Task: estimate the PET-OMat-S (machine-learned potential) result for CsRbBrI in I4/mmm.
Answer: volume of the conventional unit cell 705.6 Å³ and number of formula units Z 4

Task: estimate the PBEsol+U result for Hg5ZnSTe5 in P3m1.
Answer: volume of the conventional unit cell (Z = 1) 381.7 Å³

Task: estimate the DFT (r2SCAN) result for InBPSb in R3m.
Answer: volume of the conventional unit cell (hexagonal axes, 12 atoms) 263.0 Å³

Q: What does DFT-LDA give for RbLi2CaSe4 in I4mm?
A: The volume of the conventional unit cell (16 atoms) is 349.7 Å³.

Q: What does DFT (PBEsol) give for MnFePt2Ni2 in P2?
A: The volume of the conventional unit cell (6 atoms) is 74.45 Å³.

Task: estimate the DFT (PBEsol) result for InGaPAs in R3m.
Answer: volume of the conventional unit cell (hexagonal axes) 288.6 Å³ and number of atoms in the cell 12

Task: estimate the DFT (r2SCAN) result for Na3Tb(BO3)2 in P2_12_12_1.
Answer: volume of the conventional unit cell (48 atoms) 592.3 Å³

Q: What does r2SCAN+U give for BaFeSi2O6 in C2/c?
A: The volume of the conventional unit cell is 501.2 Å³ and the number of formula units Z is 4.

Task: estimate the DFT (PBEsol) result for Sc2AlN3 in I4/mmm.
Answer: volume of the conventional unit cell (Z = 2) 124.5 Å³

Q: What does DFT (r2SCAN) give for Ba3Ca4H12BrCl in P-6?
A: The volume of the conventional unit cell (21 atoms) is 338.7 Å³ and the volume per atom is 16.13 Å³.

Task: estimate the r2SCAN+D3(BJ)-ATM result for C49-titanium disilicide.
Answer: volume of the conventional unit cell (Z = 4) 167.5 Å³

Task: estimate the DFT (PBEsol) result for LiBC (lithium borocarbide) in P6_3/mmc.
Answer: volume of the conventional unit cell 45.11 Å³, number of atoms in the cell 6 and volume per atom 7.519 Å³